DFT results

crystal; symmetry; system; method; remark; number of unpaired electrons (q = +4); number of unpaired electrons (q = +3); number of unpaired electrons (q = +2); number of unpaired electrons (q = -1)
Lu2Ti4O11; C2/c; interstitial Ti; r2SCAN with HSE06 band edges; further charges may be stable; 0.00; 1; 0.00; 3